First-principles data

| formula | symmetry | case | experimental value | method | remark | result |
|---|---|---|---|---|---|---|
| Ca3AsBr3 | Pm-3m | - | - | r2SCAN and r2SCAN+rVV10 | - | maximum polar-mode LO frequency ωLO 259 cm-1 |
| monoclinic Ta₅Cu | C2/m, no. 12 | - | - | PBEsol | - | enthalpy of formation 0.2 eV per atom |
| triclinic Gd₂CuS₂Te₂O₁₄ | P-1, no. 2 | neutral vacant oxygen site (Vac_O) (site 3 of 7), 42 atoms/cell | - | HSE06 | - | theoretical occupied-unoccupied gap 3.637 eV; total magnetization of the cell 30 Bohr magnetons; maximum local spin moment 6.936 Bohr magnetons |
| orthorhombic La₃BiO₇ | Cmcm, no. 63 | - | - | r2SCAN | - | mean La on-site force constant 180 N/m; mean Bi on-site force constant 451 N/m; mean O on-site force constant 139 N/m |
| cubic MgHfF₆ | Fm-3m, no. 225 | - | - | HSE06 | - | theoretical direct gap Eg^dir 9.73 eV; bandgap calculated with spin–orbit coupling (SOC) 9.72 eV; theoretical Eg^dir (with SOC) 9.72 eV |
| monoclinic Mg₂InSi | P2₁/m, no. 11 | - | - | r2SCAN | - | ε2 at 3 eV excluding the intraband (Drude) term 19; ε2 at 5 eV excluding the intraband (Drude) term 3.7 |
| Sr2Ca2Sb2S | I4/mmm | - | - | r2SCAN+rVV10 | - | shear elastic modulus 28.3 GPa; modulus of elasticity in tension 69.2 GPa; lateral contraction ratio ν 0.22; D_calc 3.87 g/cm³; B 41.9 GPa; AU 0.71 |
| rhombohedral NiPdTe₆ | R-3, no. 148 | - | - | HSE06 | - | theoretical Eg 0.0 eV |
| rhombohedral Na₃Y₃ZrS₈ | R-3m, no. 166 | - | - | r2SCAN | - | per-atom electron population of the occupied Y(4d) states 1.7; per-atom electron population of the occupied Zr(4d) states 2.5; per-atom electron population of the occupied S(3p) states 4.9; occupied S 3p band centre relative to the VBM -1.63 eV |
| trigonal ordered Mg₀.₅Zn₀.₅Se | P3m1, no. 156 | - | - | r2SCAN+rVV10 | - | phonon cutoff frequency 337 cm-1; highest longitudinal-optic mode frequency at the Brillouin zone centre 337 cm-1; ⟨ωph⟩ 174 cm-1; Debye temperature from the mean phonon frequency 334 K; maximum phonon gap width Δω_max 49 cm-1; zero-point energy (ZPE) 32.3 meV/atom |
| tetragonal LuScSe₄ | P4mm, no. 99 | 3:3 superlattice | - | PBEsol | - | average DOS within approximately ±0.4 eV of the Fermi level 0.170 states/eV per atom |
| karrooite (MgTi₂O₅) | - | holes | - | HSE06+SOC | - | thermopower S with 1e+18 carriers/cm³ at 900 K 844 μV/K; thermopower S with 1e+19 carriers/cm³ at 900 K 646 μV/K; thermopower S with 1e+20 carriers/cm³ at 900 K 448 μV/K; thermopower S with 1e+21 carriers/cm³ at 900 K 256 μV/K |
| Mg3Hf2ZrN6 | C2/m | at 300 K | - | r2SCAN | - | median phonon mean free path for heat conduction 80 nm; median heat-carrier speed 4.1 km/s; median phonon lifetime (heat-carrying modes) 18 ps |
| monoclinic Sb₃AsSeS₂ | Cm, no. 8 | - | - | LDA | doubtful | average DOS within approximately ±0.2 eV of the Fermi level 0.202 states/eV per atom |
| orthorhombic BaMgF₄ | Cmc2₁, no. 36 | pair of Ba_Mg and Mg_Ba antisite defects, charge: 0 | - | r2SCAN | ends as another defect, in which an exchanged atom lies far from the site that it was given | swap energy ΔE_swap for two nearby atoms 2.74 eV |
| monoclinic La₄GeTe₂Se | P2/m, no. 10 | - | - | r2SCAN+rVV10 | - | 44 component of the elastic stiffness tensor in Voigt notation 53.1 GPa; 55 component of the elastic stiffness tensor in Voigt notation 52.3 GPa; 66 component of the elastic stiffness tensor in Voigt notation 37.1 GPa; 15 component of the elastic stiffness tensor in Voigt notation -22.8 GPa; 25 component of the elastic stiffness tensor in Voigt notation 22.8 GPa; 35 component of the elastic stiffness tensor in Voigt notation 0.3 GPa |
| orthorhombic Y₂Ni₅Cu₅ | Pmmm, no. 47 | - | - | r2SCAN | - | shear elastic modulus 65 GPa; modulus of elasticity in tension 170 GPa |
| tetragonal Mn₃O₄ | I4₁/amd, no. 141 | wavelength: 671 | refractive index = 2.46, size of the birefringence = 0.31 (hausmannite, at 589 nm, uniaxial negative) | HSE06 with independent particles, at long wavelengths | - | independent-particle refractive index n(λ → ∞) from the HSE06 band structure 2.10; static-limit birefringence Δn(0) at the HSE06 independent-particle level 0.280 |
| tetragonal ordered Sr₀.₈Ba₀.₂S | I4/mmm, no. 139 | - | - | HSE06 | - | theoretical lowest direct band-gap energy E_dir 3.340 eV |
| V3Rh | Pm-3n | - | - | r2SCAN | - | bulk elastic modulus 234 GPa |
| Pm-3m RbCaF3(100) on Fm-3m SnTe(100) | - | - | - | r2SCAN+rVV10 | - | interfacial work of separation 0.36 J/m^2; shortest interfacial contact distance 3.26 Å; interface dipole potential step ΔV -0.30 eV |
| B₀.₃₇Si₀.₃₇Al₀.₂₆O₁.₆₉ glass | - | - | - | r2SCAN+rVV10 | a learned potential made the glass | high-frequency dielectric constant 2.22; static relative permittivity 4.23 |
| ScIrZn4 | F-43m | - | - | r2SCAN | - | NN Zn–Zn separation 2.46 Å; dNN(Ir–Zn) 2.89 Å; dNN(Sc–Zn) 2.90 Å |
| chalcopyrite BeGeN₂ (110) surface | - | thickness t = 8.9 Å | - | r2SCAN+SOC | - | surface electron affinity (EA) 3.7 eV |
| triclinic Ba₇Cr(BO₃)₆ | P-1, no. 2 | at a temperature of 300 K | - | r2SCAN+U | - | cubic anharmonic force as a percentage of the harmonic force at classical thermal displacements 15; 100 × τ_4ph⁻¹/τ_total⁻¹ for heat-carrying modes 10; coherence contribution to lattice thermal conductivity in percent 28 |
| orthorhombic BiB₃O₆ | Pca2₁, no. 29 | oxygen self-interstitial (Oᵢ) | - | HSE06 | - | (+2/0) CTL above the VBM 1.50 eV; (+2/0) CTL below the CBM 3.87 eV; (0/-1) CTL above the VBM 3.53 eV; (0/-1) CTL below the CBM 1.84 eV; (-1/-2) CTL above the VBM 3.64 eV; (-1/-2) CTL below the CBM 1.73 eV |
| Ba2CmReO6 | Fm-3m | - | - | r2SCAN | - | mean atoms-in-molecules (AIM) charge on Ba 1.58 e; Bader partial charge averaged over Cm sites 2.03 e; mean atoms-in-molecules (AIM) charge on Re 2.57 e; mean atoms-in-molecules (AIM) charge on O -1.29 e |
| CsMoO2(NO3)3 | C2 | - | - | r2SCAN | - | 46 component of the elastic stiffness tensor in Voigt notation -0.1 GPa |
| orthorhombic La₆IrPd₅ | Immm, no. 71 | - | - | r2SCAN | - | maximum ρλ over the transport axes 15.8 ×10⁻¹⁶ Ω m² |
| tetragonal TlCuMnTe₂ | I-4m2, no. 119 | - | - | r2SCAN+rVV10 | - | net magnetic moment μ 0.0 μB per atom |
| Li2UO4 | Pnma | - | - | r2SCAN shifted to the HSE06 gap | - | refractive index in the long-wavelength limit 2.01; high-frequency relative permittivity 4.05; 589 nm refractive index 2.07; zero-frequency electronic birefringence Δn(0) 0.022; refractive-index anisotropy at 589 nm 0.004; Abbe number Vd 25 |
| rhombohedral La₂NiAl₆Si₄ | R-3m, no. 166 | - | - | r2SCAN | - | per-atom electron population of the occupied Al(3p) states 2.0; centroid of the occupied Al 3p PDOS (EF = 0) -4.11 eV; per-atom electron population of the occupied Si(3p) states 3.1; centroid of the occupied Si 3p PDOS (EF = 0) -3.03 eV |